DFT (PBEsol) predicts that Hf3SnO8 in P-43m has a unit cell volume of 131.8 Å³ and a number of formula units Z of 1. HISS predicts that YGeS in P4/nmm has a cell volume V (6 atoms) of 124.4 Å³ and a volume per atom of 20.73 Å³. HSE06 hybrid DFT predicts that RbAs in P2$_1$2$_1$2$_1$ has a conventional cell volume of 567.7 Å³ and a number of atoms in the cell of 16. GFN1-xTB (tight binding) predicts that SiSn in P6$_3$/mmc (remark: doubtful: it relaxed to a cell whose proportions differ from the given one's by over 8%) has a volume of the conventional unit cell of 74.49 Å³ and a number of formula units Z of 2. r²SCAN+rVV10 predicts that (H3O)Cl·H2O in Cm has a unit cell volume of 148.3 Å³ and a number of formula units Z of 2. r²SCAN+U gives SrCrSi2O6 in P4/m a unit cell volume (Z = 2) of 282.8 Å³. r2SCAN meta-GGA gives Sc$_2$Ir$_{12}$Si$_7$ in P$\bar{6}$ a cell volume (Z = 1) of 306.6 Å³. PBE+D3(BJ) gives W4As3Te2Cl3 in Pm a cell volume (Z = 1) of 256.6 Å³. r2SCAN meta-GGA predicts that MgAg$_3$Al in P2$_1$/c has a unit cell volume of 340.8 Å³, a number of atoms in the cell of 20 and a volume per atom of 17.04 Å³. r2SCAN meta-GGA predicts that HfRuIn$_5$ in P4/mmm has a unit cell volume (7 atoms) of 150.4 Å³ and a volume per atom of 21.48 Å³. r2SCAN meta-GGA gives BaCa$_2$Al$_9$ in R$\bar{3}$m a conventional cell volume (hexagonal axes, Z = 3) of 769.0 Å³ and a volume per atom of 21.36 Å³. r2SCAN meta-GGA gives PtTe in R$\bar{3}$m a cell volume (hexagonal axes) of 297.4 Å³ and a number of formula units Z of 6. r2SCAN meta-GGA gives CoPd$_5$Ge$_3$ in Amm2 a unit cell volume of 263.9 Å³ and a number of formula units Z of 2. GFN1-xTB (tight binding) predicts that Ti$_3$TeO$_5$ in P31m (remark: doubtful: it relaxed to a cell whose proportions differ from the given one's by over 8%) has a volume of the conventional unit cell of 117.0 Å³ and a number of formula units Z of 1. DFT-LDA gives C$_6$H$_2$B$_2$Cl$_2$O$_4$ in P$\bar{1}$ a volume of the conventional unit cell (16 atoms) of 188.9 Å³. r²SCAN+U+rVV10 predicts that K2MgMnCl6 in R-3m has a cell volume (hexagonal axes, 60 atoms) of 1499 Å³. r2SCAN meta-GGA predicts that Be$_2$HfO$_4$ in C222 has a unit cell volume of 120.3 Å³ and a number of formula units Z of 2. r2SCAN meta-GGA gives LiSnBi in F$\bar{4}$3m a unit-cell volume (Z = 4) of 309.2 Å³. HSEsol gives Ag$_3$As$_{11}$ in Cm a conventional cell volume of 676.9 Å³, a number of formula units Z of 2 and a volume per atom of 24.17 Å³. r2SCAN meta-GGA predicts that EuCuTeF in P4/nmm has a unit cell volume (8 atoms) of 161.8 Å³. r2SCAN meta-GGA gives Li$_2$RhSi$_2$ in R$\bar{3}$m a unit cell volume (hexagonal axes, Z = 3) of 186.0 Å³ and a volume per atom of 12.40 Å³. r2SCAN meta-GGA predicts that K$_2$MoS$_4$ in Pnma has a unit cell volume of 794.9 Å³ and a number of formula units Z of 4. DFT (PBEsol) predicts that Zr$_4$Ir$_2$Co in R$\bar{3}$m has a conventional cell volume (hexagonal axes) of 393.5 Å³ and a number of formula units Z of 3. DFT (PBEsol) gives Zr$_4$IrRhCo$_2$ in Amm2 a conventional cell volume of 270.1 Å³ and a number of formula units Z of 2.